First-principles data

With r2SCAN with HSE06 band edges, we obtain for a Ce atom occupying a Hf lattice site (CeHf) in Hf3O3N2 (No. 8) (site 2a at 0.06 0 0.69) a number of unpaired electrons in the -4 charge state of 2.

With r2SCAN+rVV10, we obtain for C21H36O8 (No. 1) an E above hull of 114 meV/atom, a cohesive energy per atom of 4.51 eV atom⁻¹ and a crystal density of 1.34 g cm⁻³.

With SOGGA, we obtain for AlMnGe (No. 59) (spins up-up-down-down) a net magnetic moment μ of 0.00 μB/atom. Experiment gives AlMnGe (Cu2Sb type, P4/nmm) a saturation moment per atom of 0.567 μB.

With r2SCAN meta-GGA, we obtain for NiErP (No. 194) a 450 nm reflectance of 31 %, a 550 nm reflectance of 43 %, a 633 nm reflectance of 54 % and a 650 nm reflectance of 53 %.

With DFT (PBEsol), we obtain for MoTaNb2W4 (C2/m) (remark: without LO-TO splitting) a highest optical phonon frequency at Γ of 281 1/cm.

With r2SCAN meta-GGA, we obtain for Sc4Co3Pd (P4/mmm) an incompressibility of 104 GPa.

Calculations on AuAsO2 (No. 5) (at 600 K) with r2SCAN+rVV10 yield a median group velocity of heat-carrying phonons along the direction of lowest thermal conductivity of 1.0 km s⁻¹ and a median phonon lifetime (heat-carrying modes, minimum-κ direction) of 4.7 ps.

With r2SCAN meta-GGA, we obtain for ZnZr4Sc5 (No. 123) an absorption cross section per unit volume of a small sphere in water from 400 to 700 nm of 18 μm²/μm³ and an absorption cross section per unit volume of a small sphere in water from 700 to 1350 nm of 5.8 μm²/μm³.

With r2SCAN+DMFT at 600 K with a fixed double counting, paramagnetic, we obtain for Pd2CoSb (I4/mmm) (double counting: fixed, bands: r2scan, kelvin: 600) an energy gap from paramagnetic DMFT of 0.0 eV.

Calculations on Cs2Mg2Zn6As3P3 (C2) (C2 order with 73% unlike pairs) with PET-OMat-S (machine-learned potential) yield a ΔHf of -0.41 eV atom⁻¹.

Calculations on HfNAt (No. 59) with r2SCAN+rVV10 yield an out-of-plane distance between a layer's outermost nuclei of 6.39 Å, a strain ε of the layer when freed from the bulk of 0.0 %, a d_interlayer (bulk) of 9.65 Å and a minimum interatomic separation between neighbouring layers of 4.28 Å.

With r2SCAN with HSE06 band edges, we obtain for Al on Be's site in Cu2BeSnS4 (I-42m) (in the growth that favours it most) (remark: further charges may be stable) an E_form at the VBM (q = +1) of -0.24 eV and an E_form at the VBM (q = 0) of 0.89 eV.